Calculated properties

Li8PbO6 (octalithium plumbate) (R-3), n-type carriers by HSE06+SOC -> thermoelectric power at 900 K and a carrier density of 1e+18 cm⁻³ -596 uV/K, thermoelectric power at 900 K and a carrier density of 1e+19 cm⁻³ -398 uV/K, thermoelectric power at 900 K and a carrier density of 1e+20 cm⁻³ -209 uV/K, thermoelectric power at 900 K and a carrier density of 1e+21 cm⁻³ -67 uV/K
α-arsenic triselenide, n-type carriers by r2SCAN+SOC -> thermoelectric power at 900 K and a carrier density of 1e+18 cm⁻³ -723 uV/K, thermoelectric power at 900 K and a carrier density of 1e+19 cm⁻³ -527 uV/K, thermoelectric power at 900 K and a carrier density of 1e+20 cm⁻³ -329 uV/K, thermoelectric power at 900 K and a carrier density of 1e+21 cm⁻³ -134 uV/K